Computed values

Q: What does DFT-r2SCAN give for Ga$_2$Ni$_3$Fe$_3$ (Pmmm)?
A: The maximum ρλ over the transport axes is 29.2 ×10⁻¹⁶ Ω m².

Q: What does DFT-r2SCAN give for PtCa$_2$ (Fm$\bar{3}$m)?
A: The ε′(633 nm) is -10 and the Im(ε) at 633 nm is 17.

Q: What does DFT-r2SCAN give for AlBO$_3$ (aluminum orthoborate) (Pnma)?
A: The energy offset between the first and second valence bands is 0.03 eV.

Q: What does DFT-r2SCAN give for Sc5ZrPd4 (P4/mmm)?
A: The volume-normalized absorption cross section of a small nanosphere in water (400–700 nm) is 30 μm²/μm³ and the volume-normalized absorption cross section of a small nanosphere in water (700–1350 nm) is 5.5 μm²/μm³.

Task: estimate the DFT-HSE06 result for Tl$_3$Cs$_2$F$_5$ (C2/m).
Answer: calculated direct gap E$_g$^dir 3.52 eV, calculated energy gap including spin-orbit interaction 3.37 eV and calculated direct band gap with SOC 3.37 eV

Q: What does RPA@r²SCAN give for GeH$_4$ (germane) (Cmcm)?
A: The ΔE$_f$ is 0.4 eV per atom.

Q: What does DFT-r2SCAN give for Zn$_3$Ni$_4$Ta (P4/mmm)?
A: The ω$_p$ is 5.13 eV, the RMS Fermi velocity is 5.05 ×10⁵ m/s, the electrical resistivity times electron MFP is 10.2 ×10⁻¹⁶ Ω m², the minimum plasma energy ħω_p is 5.03 eV, the Drude plasma energy (maximum over directions) is 5.32 eV and the ρ$_{0λ}$ along the best axis is 10.0 ×10⁻¹⁶ Ω m².

Q: What does DFT-HSE06 give for A15 AuV$_3$ (Pm$\bar{3}$n) (+0.8% (110) biaxial strain)?
A: The min. optical phonon freq. at Γ (imag. as negative) is 102.8 1/cm.

Task: estimate the r²SCAN+rVV10 result for AuRb$_3$Cs$_2$P$_2$ (P6$_3$/mmc).
Answer: average Bader volume of Cs 41.8 Å^3, average Bader volume of Rb 30.1 Å^3, average Bader volume of Au 34.8 Å^3 and average Bader volume of P 42.4 Å^3

Q: What does DFT-r2SCAN give for copper molybdate-III?
A: The electron effective mass m$_e$* at 9° to [10$\bar{1}$] is 1.1 m0, the electron effective mass m$_e$* at 21° to [1$\bar{1}$1] is 3.4 m0 and the electron effective mass m$_e$* at 8° to [111] is 35 m0.

Q: What does DFT-r2SCAN give for the (100) surface of Pu$_2$C$_3$ (plutonium sesquicarbide) (I$\bar{4}$3d) (Pu$_2$C-terminated, with Pu$_2$C beneath)?
A: The electron work function is 2.9 eV.

Q: What does mTASK give for CdMgF$_4$ (I4$_1$md) (remark: doubtful)?
A: The hole effective mass (harmonic mean over directions) is 2.393 m0.

Task: estimate the DFT-r2SCAN result for Ti2TaMo2 (R-3m).
Answer: position of the reflectivity dip 440 nm and R$_{min}$ at the reflectivity dip 52 %

Q: What does DFT-r2SCAN give for ZnScY$_3$ (Cmcm)?
A: The maximum ρλ over the transport axes is 93.2 ×10⁻¹⁶ Ω m².

Q: What does LAK give for La2PbTiO6 (R3)?
A: The volume is 16 Å³/atom.

Task: estimate the DFT-HSE06 result for BeLa3AlS7 (P63).
Answer: calculated largest E$_g$ near the Fermi energy 3.009 eV and calculated HOMO-LUMO energy gap ΔE$_{HL}$ 3.009 eV

Task: estimate the HSE06+SOC result for the In$_{0.625}$Ga$_{0.375}$As$_{0.75}$Sb$_{0.25}$/GaSb$_{0.9375}$As$_{0.0625}$ interface grown on InAs(001).
Answer: conduction band offset E$_c$(second layer) − E$_c$(first layer) 0.682 eV, valence band offset E$_v$(first layer) − E$_v$(second layer) -0.268 eV, calculated bandgap of the first layer 0.134 eV and calculated bandgap of the second layer 0.548 eV

Task: estimate the r²SCAN+U+rVV10 result for Fe$_2$CuO$_2$F$_4$ (P4$_2$/mnm).
Answer: shear elastic modulus 55 GPa and modulus of elasticity 149 GPa

Q: What does DFT-r2SCAN give for MnCaOS (Cmc2$_1$) (remark: without LO-TO splitting)?
A: The highest phonon wavenumber at q = 0 (without LO–TO splitting) is 543 1/cm.

Task: estimate the DFT-r2SCAN result for Mn$_5$Ta$_4$Ti (P4/mmm).
Answer: unit-cell edge length a 3.032 Å, c-axis length 15.13 Å, calculated density 12.50 g cm⁻³ and mean nearest-neighbour (NN) spacing 2.610 Å

Q: What does r²SCAN+rVV10 give for LiEuBi (Pnma)?
A: The elastic modulus c$_{11}$ is 63.2 GPa, the elastic modulus c$_{12}$ is 19.2 GPa, the elastic modulus c$_{13}$ is 16.6 GPa, the elastic modulus c$_{22}$ is 78.9 GPa, the elastic modulus c$_{23}$ is 23.6 GPa and the elastic modulus c$_{33}$ is 58.1 GPa.

Task: estimate the r²SCAN+rVV10 result for Cu$_3$PTe$_4$ (Pmn2$_1$).
Answer: electronic density of states N(E$_F$) with SO coupling 0.15 per eV per atom

Q: What does DFT-PBEsol give for InAgSr (Imm2) (-0.75% (001) biaxial strain)?
A: The min. optical phonon freq. at Γ (imag. as negative) is 64.48 1/cm.

Q: What does r²SCAN+U give for NiPO4 (#5)?
A: The site-projected magnetic moment of Ni is 1.17 μB.